Computed values

r²SCAN run on YbMnSi (space group Pnma, #62) finished: cohesive energy E_c = 3.87 eV per atom, electronic DOS g(E_F) = 0.71 per eV per atom, band value of the electronic specific heat coefficient = 4.98 mJ/(mol K²), density = 7.41 g/cm3, formation energy E_f calculated with spin–orbit coupling (SOC) = -0.583 eV per atom
r²SCAN+rVV10 run on boron-carbon-hydrogen glass (7 at.% B, 74 at.% C and 19 at.% H, ρ = 2.886 g/cm³) (remark: a learned potential made the glass; the glass is under strong stress) finished: vibrational entropy at 300 K = 0.411 k_B per atom, zero point energy E_ZP = 201 meV per atom